Calculated properties

At the PET-OMAD-S (machine-learned potential) level, PtRh<sub>2</sub>Mg<sub>6</sub> in P-3m1, no. 164 shows a unit cell volume (9 atoms) of 149.3 Å³ and a volume per atom of 16.58 Å³.

At the r²SCAN level, V<sub>2</sub>HfC<sub>2</sub>N in P3m1, no. 156 shows a cell volume (6 atoms) of 59.86 Å³.

At the SevenNet-0 (machine-learned potential) level, MgZn5O6 in Cm shows a volume of the conventional unit cell of 297.1 Å³, a number of formula units Z of 2 and a volume per atom of 12.38 Å³.

According to MACE-MPA-0+D3(BJ) (machine-learned potential), Gd<sub>2</sub>Si<sub>2</sub>O<sub>7</sub> in P2<sub>1</sub>/c, no. 14 has a cell volume (Z = 2) of 294.1 Å³.

At the LDA level, Ca2PtN2 in I4/mmm shows a volume of the conventional unit cell (10 atoms) of 150.5 Å³.

At the r2SCAN+rVV10 level, HfTa2O3(PO4)2F2 in Pc shows a unit cell volume (36 atoms) of 528.5 Å³.

At the PBEsol level, HfPbO<sub>3</sub> in Ima2, no. 46 shows a unit-cell volume of 298.2 Å³ and a number of atoms in the cell of 20.

At the r²SCAN level, ZnNbTi<sub>2</sub>C in P4/mmm, no. 123 shows a unit cell volume (Z = 1) of 73.45 Å³.

At the r²SCAN level, NbNaO<sub>3</sub> in Pnma, no. 62 shows a unit cell volume (Z = 4) of 233.8 Å³.

At the r2SCAN+U+rVV10 level, RbPb2VCl8 in P2/m shows a conventional cell volume of 353.8 Å³, a number of atoms in the cell of 12 and a volume per atom of 29.48 Å³.

At the r2SCAN+rVV10 level, NpNa<sub>2</sub>SbSe<sub>4</sub> in P2/m, no. 10 shows a volume of the unit cell (8 atoms) of 208.5 Å³.

At the PET-OMAD-S (machine-learned potential) level, In<sub>3</sub>Sc<sub>4</sub>N<sub>7</sub> in R-3m, no. 166 shows a volume of the conventional unit cell (hexagonal axes) of 493.3 Å³ and a number of atoms in the cell of 42.

According to r²SCAN, InAu<sub>3</sub>Sc<sub>2</sub> in P-3m1, no. 164 has a cell volume (12 atoms) of 231.9 Å³.

At the PBEsol level, anatase TiO<sub>2</sub> in I4<sub>1</sub>/amd, no. 141 shows a unit cell volume of 135.4 Å³ and a number of formula units Z of 4.

At the r²SCAN level, MnCoSrN<sub>2</sub> in Pc, no. 7 shows a volume of the conventional unit cell (Z = 2) of 131.3 Å³.

At the r2SCAN+rVV10 level, Pu3IBr7 in Cm shows a unit cell volume (Z = 2) of 836.7 Å³.

According to r²SCAN, TiRu<sub>2</sub>Ge in Fm-3m, no. 225 has a unit-cell volume of 220.3 Å³ and a number of atoms in the cell of 16.

At the r2SCAN+D3(BJ) level, SiHF<sub>3</sub> in Cmc2<sub>1</sub>, no. 36 shows a unit cell volume of 278.9 Å³ and a number of formula units Z of 4.

According to PBEsol, ordered Ga<sub>0.5</sub>Al<sub>0.5</sub>N in P3m1, no. 156 has a unit cell volume of 87.32 Å³ and a number of atoms in the cell of 8.

According to r²SCAN, Mn<sub>3</sub>Ta<sub>3</sub>C in P4/mmm, no. 123 has a volume of the conventional unit cell (Z = 1) of 93.73 Å³.

According to EAM (force field), ZrAg5 in F-43m has a cell volume (24 atoms) of 438.1 Å³.

At the SevenNet-0 (machine-learned potential) level, Au<sub>3</sub>SeF<sub>2</sub> in Immm, no. 71 shows a volume of the unit cell (Z = 2) of 231.4 Å³.

According to PBE, PbI<sub>2</sub>O<sub>6</sub> in C2/c, no. 15 has a cell volume V of 664.6 Å³ and a number of formula units Z of 4.

At the PET-OMat-S+D3(BJ) (machine-learned potential) level, ordered Sn<sub>0.5</sub>Si<sub>0.25</sub>Ge<sub>0.25</sub>SSe in C2, no. 5 (remark: doubtful: it relaxed to a cell whose proportions differ from the given one's by over 8%) shows a cell volume V of 627.5 Å³ and a number of atoms in the cell of 24.

According to WC, TaScO<sub>4</sub> in Cmmm, no. 65 has a cell volume V (Z = 2) of 141.8 Å³.

According to AM05, MoV<sub>2</sub>O<sub>8</sub> in Cmm2, no. 35 has a cell volume (22 atoms) of 289.2 Å³.

At the MACE-MPA-0+D3(BJ) (machine-learned potential) level, alpha-Ga<sub>2</sub>O<sub>3</sub> in R-3c, no. 167 shows a cell volume V (hexagonal axes) of 293.6 Å³ and a number of formula units Z of 6.

According to PBE, InAgPdMn in F-43m, no. 216 has a unit cell volume (16 atoms) of 275.5 Å³.

At the r²SCAN level, ScY<sub>2</sub>CSb in P4/mmm, no. 123 shows a unit-cell volume (Z = 1) of 108.0 Å³ and a volume per atom of 21.59 Å³.

According to r²SCAN, Sn<sub>5</sub>Pt<sub>2</sub> in R-3m, no. 166 has a unit cell volume (hexagonal axes) of 500.2 Å³ and a number of atoms in the cell of 21.

According to vdW-DF2, CoNiAs in P4/nmm has a volume of the conventional unit cell (6 atoms) of 82.80 Å³.

According to revTPSS, BeCa<sub>2</sub>N<sub>2</sub> in I4/mmm, no. 139 has a unit cell volume (10 atoms) of 146.4 Å³.